Computed values

Rb2CdTiO4 (rubidium cadmium titanium oxide) (space group I-4, tetragonal), wavelength: 1064; at 1064 nm, r2SCAN carried to HSE06's gap by Miller's rule; maximum phase-matched d_eff at 1064 nm 3.11 pm/V; phase-matched figure of merit d_eff²/n³ at 1064 nm 1.82 pm²/V²; powder SHG coefficient at 1064 nm 3.07 pm/V; maximum SHG coefficient d for parallel pump and harmonic polarizations at 1064 nm 4.19 pm/V
Rb2ZnGeO4 (space group Cmc21), wavelength: 1064; at 1064 nm, r2SCAN carried to HSE06's gap by Miller's rule; maximum phase-matched d_eff at 1064 nm 0.55 pm/V; phase-matched figure of merit d_eff²/n³ at 1064 nm 0.07 pm²/V²; powder SHG coefficient at 1064 nm 0.52 pm/V; maximum SHG coefficient d for parallel pump and harmonic polarizations at 1064 nm 0.77 pm/V
Pb3V4O13 (lead vanadium oxide) (space group P3, trigonal), wavelength: 1064; at 1064 nm, r2SCAN carried to HSE06's gap by Miller's rule; maximum phase-matched d_eff at 1064 nm 0.00 pm/V; phase-matched figure of merit d_eff²/n³ at 1064 nm 0.00 pm²/V²; powder SHG coefficient at 1064 nm 7.90 pm/V; maximum SHG coefficient d for parallel pump and harmonic polarizations at 1064 nm 10.85 pm/V